With r2SCAN+U, we obtain for Ac3CuMn2O9 (P-3m1) a nearest-neighbour bond length d(Mn–O) of 1.89 Å, a nearest-neighbour bond length d(Cu–O) of 2.05 Å and a nearest-neighbour bond length d(Ac–O) of 2.77 Å.
With r2SCAN, we obtain for TlPr(SeO3)2 (C2/c) a nearest-neighbour bond length d(Se–O) of 1.69 Å, a nearest-neighbour bond length d(Pr–O) of 2.46 Å and a nearest-neighbour bond length d(Tl–O) of 2.78 Å.
With r2SCAN+U, we obtain for langasite-type Sr3Fe3SbSi2O14 a nearest-neighbour bond length d(Si–O) of 1.60 Å, a nearest-neighbour bond length d(Fe–O) of 1.87 Å, a nearest-neighbour bond length d(Sb–O) of 1.98 Å and a nearest-neighbour bond length d(Sr–O) of 2.52 Å.
With r2SCAN+rVV10, we obtain for ferrielectric CuInP2S6 a nearest-neighbour bond length d(P–S) of 2.02 Å, a nearest-neighbour bond length d(Cu–S) of 2.21 Å and a nearest-neighbour bond length d(In–S) of 2.57 Å.
With r2SCAN, we obtain for Ti12CuAl3 (P4/mmm) a nearest-neighbour bond length d(Ti–Cu) of 2.82 Å, a closest Ti–Ti contact distance of 2.82 Å and a nearest-neighbour bond length d(Ti–Al) of 2.84 Å.
With r2SCAN, we obtain for Pt7Sb (Fm-3m) a closest Pt–Pt contact distance of 2.82 Å and a nearest-neighbour bond length d(Pt–Sb) of 2.82 Å.
With r2SCAN+rVV10, we obtain for Sr3TaP3O (Pnma) a nearest-neighbour bond length d(Ta–O) of 1.88 Å, a nearest-neighbour bond length d(Ta–P) of 2.36 Å and a nearest-neighbour bond length d(Sr–O) of 2.48 Å.
With r2SCAN, we obtain for Ca2RhZn2 (Immm) a nearest-neighbour bond length d(Rh–Zn) of 2.54 Å and a nearest-neighbour bond length d(Ca–Zn) of 3.12 Å.
With r2SCAN, we obtain for MgZn2Al (P4/mmm) a nearest-neighbour bond length d(Mg–Zn) of 2.82 Å and a nearest-neighbour bond length d(Zn–Al) of 2.82 Å.
With r2SCAN, we obtain for Ba3LaIn4 (P4/mmm) a nearest-neighbour bond length d(La–In) of 3.42 Å and a nearest-neighbour bond length d(Ba–In) of 3.66 Å.
Calculations on Ba4Sr8Ca (R-3m) with r2SCAN yield a nearest-neighbour bond length d(Ba–Sr) of 4.09 Å, a nearest-neighbour bond length d(Sr–Ca) of 4.09 Å and a closest Sr–Sr contact distance of 4.20 Å.
Calculations on Rb3PbCu2F9 (P-3m1) with r2SCAN yield a nearest-neighbour bond length d(Cu–F) of 2.01 Å, a nearest-neighbour bond length d(Pb–F) of 2.38 Å and a nearest-neighbour bond length d(Rb–F) of 2.94 Å.
Calculations on BaCaSnBr6 (P42nm) with r2SCAN+rVV10 yield a nearest-neighbour bond length d(Ca–Br) of 2.89 Å, a nearest-neighbour bond length d(Sn–Br) of 2.97 Å and a nearest-neighbour bond length d(Ba–Br) of 3.15 Å.
Calculations on MgCrN2 (Pna21) with r2SCAN yield a nearest-neighbour bond length d(Cr–N) of 1.84 Å and a nearest-neighbour bond length d(Mg–N) of 2.07 Å.
With r2SCAN+rVV10, we obtain for KAg2Cl3 (Cmcm) a nearest-neighbour bond length d(Ag–Cl) of 2.52 Å and a nearest-neighbour bond length d(K–Cl) of 2.97 Å.
Calculations on MgPdTi6S12 (C2/m) with r2SCAN yield a nearest-neighbour bond length d(Ti–S) of 2.40 Å, a nearest-neighbour bond length d(Mg–S) of 2.55 Å and a nearest-neighbour bond length d(Pd–S) of 2.55 Å.